LaCuAu (#187)
functional: r2SCAN meta-GGA
stiffness matrix element C11: 128 GPa
stiffness matrix element C12: 99.0 GPa
stiffness matrix element C13: 56.6 GPa
stiffness matrix element C33: 90.3 GPa
stiffness matrix element C44: 20.6 GPa

W2VB4 (#71)
functional: SCAN
calculated energy band gap: 0.00 eV

La4N2S3 (#58), holes
functional: HSE06 + SOC
Seebeck coefficient S at room temperature and doping concentration 1e+18 cm⁻³: 567 μV K⁻¹
Seebeck coefficient S at room temperature and doping concentration 1e+19 cm⁻³: 368 μV K⁻¹
Seebeck coefficient S at room temperature and doping concentration 1e+20 cm⁻³: 173 μV K⁻¹
Seebeck coefficient S at room temperature and doping concentration 1e+21 cm⁻³: 37 μV K⁻¹

LaYTa2O8 (#5), (001)-plane biaxial strain: +1%
functional: r2SCAN meta-GGA
remark: doubtful
effective mass of electrons: 1.49 m_e

LuPa3N4 (#166), (01-15)-oriented surface
functional: r2SCAN meta-GGA
work function φ: 2.26 eV

BaAgN (#12)
functional: r²SCAN+rVV10
reflectance at 450 nm: 43 %
reflectance at 550 nm: 47 %
reflectance at 633 nm: 41 %
reflectance at 650 nm: 40 %

V3Rh3Ir2 (#71)
functional: r2SCAN meta-GGA
atomic volume: 13.8 Å³ per atom

Hf6NiRu5 (Immm)
functional: r2SCAN meta-GGA
Hf 5d contribution to N(EF) in states per eV per Hf atom: 0.21
Ni 3d contribution to N(EF) in states per eV per Ni atom: 0.35
Ru 4d contribution to N(EF) in states per eV per Ru atom: 0.13

Fe3Ni (#123)
functional: r2SCAN meta-GGA
E_f: -0.02 eV/atom

Tl2AlGaSe4 (#121)
functional: BLYP
calculated energy band gap: 0.74 eV

Ge8Se7S (P-1), at 600 K
functional: r²SCAN+rVV10
frequency below which phonons contribute 50% of κL: 39 cm⁻¹
frequency below which phonons contribute 90% of κL: 88 cm⁻¹

PbNb3S6 (P63/mcm)
functional: r²SCAN + SOC
remark: The undoped crystal's own electrons and holes change the coefficient by 10 μV/K or more up to 10²¹ per cm³ at 300 K, up to 10²¹ at 600 K and up to 10²¹ at 900 K, and the second set's often at heavier doping and lower temperature too. Those values hang on the overlap, and on giving electrons and holes the same relaxation time. r2SCAN can close a real gap. HSE06 gives these bands no gap
intrinsic electrical conductivity divided by the relaxation time at room temperature: 93 ×10¹⁸ per Ω m s
intrinsic electrical conductivity divided by the relaxation time at 600 K: 90 ×10¹⁸ per Ω m s
intrinsic electrical conductivity divided by the relaxation time at 900 K: 87 ×10¹⁸ per Ω m s

Tl3U3ZrS8 (#166)
functional: r²SCAN+rVV10
EFG tensor eigenvalue Vzz for Tl: -6.69 ×10²¹ V/m²
ηQ(Tl): 0.64
EFG tensor eigenvalue Vzz for Zr: -0.76 ×10²¹ V/m²
ηQ(Zr): 0.00
absolute value of the nuclear quadrupole coupling constant of zirconium: 3.25 MHz
highest nuclear quadrupole resonance frequency of zirconium: 0.975 MHz

Na4TcO5 (#2)
functional: r²SCAN shifted to the HSE06 gap
static refractive index n(0): 2.18
optical dielectric constant: 4.77
real refractive index (589 nm): 2.29
optical birefringence (λ → ∞): 0.212
optical anisotropy Δn (589 nm): 1.395
threshold energy for direct absorption of 1 per micrometer: 1.89 eV

K3MgCuBiO6 (C2)
functional: PET-OMat-S (machine-learned potential)
minimum optical phonon frequency ω_min at the Γ point (imaginary modes negative): -91.03 cm⁻¹

TiSi(101)/Si(001) contact with Sn dopant atoms on interfacial Si sites, 0.84×10¹⁴ cm⁻²
functional: r2SCAN meta-GGA
remark: an idealized interface; this method failed its lab check
impurity energy at the interface relative to the Si interior: -0.25 eV
ΔE_seg (TiSi bulk → interface): -1.50 eV
change in electron barrier height upon doping: -0.02 eV

La2Ni2Ge (C2/c)
functional: r2SCAN meta-GGA
Bader volume averaged over La sites: 21.8 Å³
Bader volume averaged over Ni sites: 17.1 Å³
Bader volume averaged over Ge sites: 23.1 Å³

AgScSe2 (P-3m1), (10-12) surface
functional: r2SCAN meta-GGA
E_surf: 0.35 J m⁻²

Sc2Se2S (#12), native S interstitial, under the most favorable growth conditions for the defect
functional: r²SCAN with HSE06 band edges
remark: further charges may be stable
defect formation energy of the 0 charge state for EF at the valence band edge: 1.62 eV

LaMgAg2In2 (#164)
functional: GGA-PBEsol
minimum optical phonon frequency ω_min at the Γ point (imaginary modes negative): 49.43 cm⁻¹
phonon contribution to the basal-plane electrical resistivity at room temperature: 37.76 μΩ cm
e-ph resistivity at room temperature (I ∥ c): 40.00 μΩ cm
electron-phonon coupling parameter: 0.700
electronic mean free path at room temperature: 4.255 nm

Y3AlO6 (Cmc21), interstitial Al, in the growth that favours it most
functional: r²SCAN with HSE06 band edges
remark: further charges may be stable
E_form (EF at midgap): 1.57 eV

TlFeOsO6 (#149)
functional: r²SCAN+U
ηQ(Tl): 0.00
EFG tensor eigenvalue Vzz for Fe: 1.24 ×10²¹ V/m²
ηQ(Fe): 0.00
EFG tensor eigenvalue Vzz for O: 5.80 ×10²¹ V/m²
ηQ(O): 0.65

HfSiO4/crystalline NbZrN2 interface, with 7 interfacial O atoms per nm²
functional: r²SCAN with HSE06 band edges
remark: a learned potential made the glass; doubtful
Schottky barrier Φp: 3.626 eV

zinc-blende gallium monoarsenide (#216), holes
functional: r²SCAN + SOC
remark: The undoped crystal's own electrons and holes change the coefficient by 10 μV/K or more up to 10¹⁸ per cm³ at 900 K, and the second set's often at heavier doping and lower temperature too. Those values hang on the gap, and on giving electrons and holes the same relaxation time. r2SCAN usually makes a gap too narrow. HSE06 gives these bands a gap of 1.26 eV
(PF/τ)_max (300 K): 8.3 ×10¹⁰ W/(m K² s)
(PF/τ)_max (600 K): 30 ×10¹⁰ W/(m K² s)
(PF/τ)_max (900 K): 62 ×10¹⁰ W/(m K² s)